## Ge3 Ti5 in P6₃/mcm
PET-MAD (a learned potential that was trained on r²SCAN), at its own relaxed structure and not DFT's results
volume of the conventional unit cell (16 atoms): 257.3 Å³

## Nb2 Ru1 Ti2 in R-3m
SCAN+rVV10 results
unit cell volume (hexagonal axes, Z = 3): 243.2 Å³
volume per atom: 16.22 Å³

## O6 Sb1 Y1 Zn2 in R3
DFT-PBEsol results
cell volume (hexagonal axes): 355.6 Å³
number of atoms in the cell: 30
volume per atom: 11.85 Å³

## InGa5N6 in P3m1
PET-OMat-S+D3(BJ) (machine-learned potential) results
cell volume V (12 atoms): 146.2 Å³

## full-Heusler ScNi₂In
SCAN results
unit cell volume: 237.5 Å³
number of formula units Z: 4

## rock-salt magnesium monosulfide
CHGNet 0.3.0 (machine-learned potential) results
conventional cell volume (Z = 4): 142.8 Å³

## Pd3US4 in Pm-3n
r²SCAN+rVV10 results
unit cell volume (16 atoms): 294.9 Å³

## Ga3 Hf1 Ni1 Zr1 in R3m
DFT-PBEsol results
volume of the conventional unit cell (hexagonal axes): 281.3 Å³
number of atoms in the cell: 18
volume per atom: 15.63 Å³

## As1 Bi1 Ca1 Sr1 Zn1 in Cmc2₁
PET-OMat-S (machine-learned potential) results
conventional cell volume: 573.4 Å³
number of formula units Z: 4
volume per atom: 28.67 Å³

## Li2 Na1 Si1 in P6₃/mmc
DFT (r2SCAN) results
volume of the unit cell: 163.1 Å³
number of atoms in the cell: 8
volume per atom: 20.39 Å³

## CuTaF6 in C2/m
r²SCAN+rVV10 results
volume of the conventional unit cell: 214.9 Å³
number of atoms in the cell: 16

## Bi4 Pd1 Rh1 in P4/mmm
DFT (r2SCAN) results
volume of the conventional unit cell: 149.3 Å³
number of atoms in the cell: 6
volume per atom: 24.89 Å³

## Cu1 Si1 V1 in P2₁/c
DFT (r2SCAN) results
unit cell volume (36 atoms): 445.7 Å³
volume per atom: 12.38 Å³

## As3 Ni12 Zn1 in P4/mmm
DFT (r2SCAN) results
volume of the conventional unit cell: 178.2 Å³
number of formula units Z: 1
volume per atom: 11.14 Å³

## Ir2CoAl3 in P4/mmm
DFT-PBEsol results
unit cell volume: 76.22 Å³
number of atoms in the cell: 6
volume per atom: 12.70 Å³

## Ca1 O6 Sr1 Zr2 in Pmc2₁
DFT-PBEsol results
unit cell volume (20 atoms): 264.0 Å³

## BaAl2Se2Te2 in Cccm
MACE-MPA-0 (machine-learned potential) results
volume of the unit cell: 951.7 Å³
number of formula units Z: 4
volume per atom: 33.99 Å³

## As1 Nb6 Sn1 in Pm-3
r²SCAN+rVV10 results
unit cell volume: 140.9 Å³
number of formula units Z: 1

## Ga3WN5 in Pc
DFT (r2SCAN) results
volume of the unit cell: 410.4 Å³
number of formula units Z: 4

## Co4 Fe2 Pd1 Pt5 in Cm
EAM (force field) results
unit cell volume (24 atoms): 312.4 Å³

## hexagonal-diamond germanium in P6₃/mmc
DFT-PBEsol results
unit cell volume: 91.06 Å³
number of atoms in the cell: 4

## In4GaP4Sb in Imm2
r²SCAN+SOC results
unit-cell volume: 524.9 Å³
number of formula units Z: 2

## Nb1 Ni7 in P-6m2
DFT (r2SCAN) results
unit cell volume: 89.96 Å³
number of atoms in the cell: 8

## C₆H₆AlIO₂ in P-1
HSE06+D3 results
volume of the unit cell: 399.2 Å³
number of atoms in the cell: 32
volume per atom: 12.48 Å³